Q: What does HSE06 + SOC give for Ga2SiS in I-42d, No. 122?
A: The hole effective mass along the heaviest direction is 0.82 m₀, the valence-band density-of-states effective mass is 2.4 m₀ and the 300 K effective density of valence-band states NV is 9.5e+19 per cm³.